Q: What does LDA give for Mn2As (space group P4/nmm) (+3% uniaxial strain along [100], other dimensions held)?
A: The magnetic moment is 1.84 μ_B/atom.

Task: estimate the r²SCAN result for Ni6AlGe (space group P4/mmm).
Answer: K$_0$ 209 GPa

Task: estimate the r²SCAN result for As3 Ge3 Y10 (space group P$\bar{6}$2m).
Answer: K$_0$ 77 GPa

Task: estimate the r²SCAN result for the lithium neptunium selenide Li$_7$NpSe$_6$ (space group R3).
Answer: magnetic moment 0.00 μ_B/atom